La4PtTe2S in P2/m, no. 10 was studied in HSE06 hybrid DFT, where its computed band-gap energy equals 0.0 eV. C2H4N8O2Rb2 in P21/c, no. 14 was studied in HSE06 hybrid DFT, where its computed band-gap energy equals 5.3 eV. NaAlS2 in I-42d, no. 122 was studied in HSE06 hybrid DFT, where its computed band-gap energy equals 4.8 eV. Within HSE06 hybrid DFT, K10Zn4Ge4Se3S14 in Imm2, no. 44 is found to have a computed band-gap energy of 3.0 eV. Within HSE06 hybrid DFT, BiCu2F6 in C2/m, no. 12 is found to have a computed band-gap energy of 0.0 eV. Within HSE06 hybrid DFT, Ba2Zr3O8 in C2/m, no. 12 is found to have a computed band-gap energy of 5.5 eV. Within HSE06 hybrid DFT, CsRb2UF6 in R3 is found to have a computed band-gap energy of 1.4 eV. Within HSE06@PBE, SnO2 in I4/m (+3.38% shear strain between [100] and [001]) is found to have a computed band-gap energy of 3.6 eV. As measured, unstrained SnO2 (rutile, P42/mnm) has a band gap of 3.6 eV (single crystal).